Calculated properties

Compound  Space group  Method  Result
Ni7Ir  Fm-3m  r²SCAN  plasma frequency 5.29 eV; rms Fermi velocity 3.03 ×10⁵ m/s; resistivity times mean free path 6.57 ×10⁻¹⁶ Ω m²; spin polarisation of current 11 %
Sc3Pd2Si4  C2/m  r²SCAN  plasma frequency 3.04 eV; rms Fermi velocity 4.25 ×10⁵ m/s; resistivity times mean free path 24.0 ×10⁻¹⁶ Ω m²; lowest plasma frequency 2.14 eV; highest plasma frequency 3.52 eV; resistivity times mean free path along best axis 18.4 ×10⁻¹⁶ Ω m²
Ag2AlCr2S6  C2/m  r²SCAN  plasma frequency 0.25 eV; rms Fermi velocity 1.03 ×10⁵ m/s; resistivity times mean free path 938 ×10⁻¹⁶ Ω m²; lowest plasma frequency 0.12 eV; highest plasma frequency 0.35 eV; resistivity times mean free path along best axis 525 ×10⁻¹⁶ Ω m²
Ni3Ge  Fm-3m  r²SCAN  plasma frequency 6.08 eV; rms Fermi velocity 4.88 ×10⁵ m/s; resistivity times mean free path 6.55 ×10⁻¹⁶ Ω m²
Ti2Mn3Al  P63/mmc  r²SCAN  plasma frequency 1.84 eV; rms Fermi velocity 1.56 ×10⁵ m/s; resistivity times mean free path 25.3 ×10⁻¹⁶ Ω m²; lowest plasma frequency 1.77 eV; highest plasma frequency 1.87 eV; resistivity times mean free path along best axis 25.0 ×10⁻¹⁶ Ω m²
UNpMnFe  F-43m  r²SCAN  plasma frequency 2.40 eV; rms Fermi velocity 1.85 ×10⁵ m/s; resistivity times mean free path 17.7 ×10⁻¹⁶ Ω m²; spin polarisation of current 94 %
HfZrCo2  P4/mmm  r²SCAN  plasma frequency 4.67 eV; rms Fermi velocity 5.45 ×10⁵ m/s; resistivity times mean free path 12.8 ×10⁻¹⁶ Ω m²; lowest plasma frequency 4.55 eV; highest plasma frequency 4.73 eV; resistivity times mean free path along best axis 12.4 ×10⁻¹⁶ Ω m²
Sc4Mg3Co2  P2/m  r²SCAN  plasma frequency 2.32 eV; rms Fermi velocity 2.43 ×10⁵ m/s; resistivity times mean free path 24.4 ×10⁻¹⁶ Ω m²; lowest plasma frequency 1.79 eV; highest plasma frequency 2.93 eV; resistivity times mean free path along best axis 17.3 ×10⁻¹⁶ Ω m²
ZrTi2Sb  Cmcm  r²SCAN  plasma frequency 3.11 eV; rms Fermi velocity 3.76 ×10⁵ m/s; resistivity times mean free path 20.3 ×10⁻¹⁶ Ω m²; lowest plasma frequency 1.86 eV; highest plasma frequency 3.59 eV; resistivity times mean free path along best axis 15.8 ×10⁻¹⁶ Ω m²
BaLa4Te5  C2/m  r²SCAN+rVV10  plasma frequency 3.41 eV; rms Fermi velocity 5.17 ×10⁵ m/s; resistivity times mean free path 22.7 ×10⁻¹⁶ Ω m²; lowest plasma frequency 2.81 eV; highest plasma frequency 3.93 eV; resistivity times mean free path along best axis 18.3 ×10⁻¹⁶ Ω m²
PaHIBr  R3m  r²SCAN+rVV10  plasma frequency 0.30 eV; rms Fermi velocity 1.29 ×10⁵ m/s; resistivity times mean free path 759 ×10⁻¹⁶ Ω m²; lowest plasma frequency 0.02 eV; highest plasma frequency 0.37 eV; resistivity times mean free path along best axis 507 ×10⁻¹⁶ Ω m²
Sc5Ti  Cmmm  r²SCAN  plasma frequency 2.01 eV; rms Fermi velocity 2.00 ×10⁵ m/s; resistivity times mean free path 27.2 ×10⁻¹⁶ Ω m²; lowest plasma frequency 1.76 eV; highest plasma frequency 2.13 eV; resistivity times mean free path along best axis 24.3 ×10⁻¹⁶ Ω m²